r2SCAN+rVV10 gives CoPt2Se6 [C2/m] an average Bader charge of Co of 0.57 e, an average Bader charge of Pt of 0.16 e and an average Bader charge of Se of -0.15 e.
r2SCAN+rVV10 gives FeC₄PH₁₂Br₄ [F4̄3m, no. 216] an average Bader charge of Fe of 1.34 e, an average Bader charge of C of -0.78 e, an average Bader charge of P of 2.88 e, an average Bader charge of H of 0.09 e and an average Bader charge of Br of -0.54 e.
r2SCAN+U predicts that nickel sulfate [Cmcm, no. 63] has an average Bader charge of Ni of 1.46 e, an average Bader charge of S of 4.10 e and an average Bader charge of O of -1.39 e.
r2SCAN+U+rVV10 predicts that SrPb₂MnBr₈ [P2/m, no. 10] has an average Bader charge of Sr of 1.60 e, an average Bader charge of Pb of 1.22 e, an average Bader charge of Mn of 1.38 e and an average Bader charge of Br of -0.68 e.
r2SCAN+rVV10 gives C₄H₁₀ClNO [P1̄, no. 2] an average Bader charge of C of 0.36 e, an average Bader charge of H of 0.15 e, an average Bader charge of O of -1.13 e, an average Bader charge of N of -1.11 e and an average Bader charge of Cl of -0.76 e.
r2SCAN gives Pt₅Au₃ [Pmmm, no. 47] an average Bader charge of Pt of -0.03 e and an average Bader charge of Au of 0.06 e.
r2SCAN gives Ti₁₀GeBi₆ [P3̄1m, no. 162] an average Bader charge of Ti of 1.03 e, an average Bader charge of Ge of -1.57 e and an average Bader charge of Bi of -1.45 e.
r2SCAN gives Co₂Pd₂Pt₅ [P1̄, no. 2] an average Bader charge of Co of 0.69 e, an average Bader charge of Pd of 0.02 e and an average Bader charge of Pt of -0.28 e.
r2SCAN gives magnesium niobate [Pbcn, no. 60] an average Bader charge of Mg of 1.78 e, an average Bader charge of Nb of 2.86 e and an average Bader charge of O of -1.25 e.
r2SCAN predicts that dysprosium monoselenide [Fm3̄m, no. 225] has an average Bader charge of Dy of 1.60 e and an average Bader charge of Se of -1.60 e.
r2SCAN+rVV10 gives Cs₂Ga₆Ge₃Te₁₄ [P3̄m1, no. 164] an average Bader charge of Cs of 0.81 e, an average Bader charge of Ga of 0.68 e, an average Bader charge of Ge of 0.39 e and an average Bader charge of Te of -0.49 e.
r2SCAN+U gives MnInF3 [Pm-3m] an average Bader charge of Mn of 1.64 e, an average Bader charge of In of 0.94 e and an average Bader charge of F of -0.86 e.
r2SCAN gives Heusler NdAu₂In an average Bader charge of Nd of 1.63 e, an average Bader charge of Au of -1.00 e and an average Bader charge of In of 0.37 e.
r2SCAN gives cubic lanthanum aluminate an average Bader charge of La of 2.15 e, an average Bader charge of Al of 2.60 e and an average Bader charge of O of -1.58 e.
r2SCAN+U predicts that rubidium tetrafluoroferrate(III) [P4/mbm, no. 127] has an average Bader charge of Rb of 0.92 e, an average Bader charge of Fe of 2.15 e and an average Bader charge of F of -0.77 e.
r2SCAN+rVV10 predicts that RbZnScCl₆ [P3̄1c, no. 163] has an average Bader charge of Rb of 0.89 e, an average Bader charge of Zn of 1.24 e, an average Bader charge of Sc of 2.03 e and an average Bader charge of Cl of -0.69 e.
r2SCAN gives Sr₄AlNbO₈ [P2₁/c, no. 14] an average Bader charge of Sr of 1.61 e, an average Bader charge of Al of 2.54 e, an average Bader charge of Nb of 2.81 e and an average Bader charge of O of -1.47 e.
r2SCAN gives La2Sn [I4/mmm] an average Bader charge of La of 0.80 e and an average Bader charge of Sn of -1.61 e.
r2SCAN+rVV10 gives SrMgSbI [R3̄m, no. 166] an average Bader charge of Sr of 1.49 e, an average Bader charge of Mg of 1.56 e, an average Bader charge of Sb of -2.27 e and an average Bader charge of I of -0.78 e.
r2SCAN+U gives SrLaCoFeO₆ [Cm, no. 8] an average Bader charge of Sr of 1.62 e, an average Bader charge of La of 2.18 e, an average Bader charge of Co of 1.66 e, an average Bader charge of Fe of 1.93 e and an average Bader charge of O of -1.23 e.
r2SCAN+rVV10 gives CaSeBr [C2/m, no. 12] an average Bader charge of Ca of 1.53 e, an average Bader charge of Se of -0.73 e and an average Bader charge of Br of -0.80 e.
r2SCAN+rVV10 gives BiCu₂Se₃ [C2/m, no. 12] an average Bader charge of Bi of 1.08 e, an average Bader charge of Cu of 0.41 e and an average Bader charge of Se of -0.63 e.
r2SCAN+U predicts that Ce2Br5Cl [Pm] has an average Bader charge of Ce of 2.04 e, an average Bader charge of Br of -0.67 e and an average Bader charge of Cl of -0.73 e.
r2SCAN predicts that GdOs₂GeSi [I4mm, no. 107] has an average Bader charge of Gd of 1.68 e, an average Bader charge of Os of -1.18 e, an average Bader charge of Ge of -0.17 e and an average Bader charge of Si of 0.86 e.